{"compound": "SrNb6Sn6", "space_group": "P6/mmm", "method": "DFT-r2SCAN", "PDOS(EF) of strontium 4d orbitals per eV per atom of Sr": 0.30, "PDOS(EF) of niobium 4d orbitals per eV per atom of Nb": 0.67, "PDOS(EF) of tin 5s orbitals per eV per atom of Sn": 0.019, "PDOS(EF) of tin 5p orbitals per eV per atom of Sn": 0.19}
{"compound": "IrInSb", "space_group": "F-43m", "method": "DFT-r2SCAN", "PDOS(EF) of iridium 5d orbitals per eV per atom of Ir": 0.45, "PDOS(EF) of indium 5s orbitals per eV per atom of In": 0.067, "PDOS(EF) of indium 5p orbitals per eV per atom of In": 0.26, "PDOS(EF) of antimony 5s orbitals per eV per atom of Sb": 0.055, "PDOS(EF) of antimony 5p orbitals per eV per atom of Sb": 0.39}
{"compound": "In5 Ir2 La4", "space_group": "P2/m, No. 10", "method": "DFT-r2SCAN", "PDOS(EF) of lanthanum 5d orbitals per eV per atom of La": 0.56, "PDOS(EF) of lanthanum 4f orbitals per eV per atom of La": 0.084, "PDOS(EF) of iridium 5d orbitals per eV per atom of Ir": 0.31, "PDOS(EF) of indium 5s orbitals per eV per atom of In": 0.047, "PDOS(EF) of indium 5p orbitals per eV per atom of In": 0.51}
{"compound": "ordered Mg1.5Zn1.5Au", "space_group": "Cmcm, No. 63", "method": "DFT-r2SCAN", "PDOS(EF) of gold 5d orbitals per eV per atom of Au": 0.047, "PDOS(EF) of zinc 3d orbitals per eV per atom of Zn": 0.005}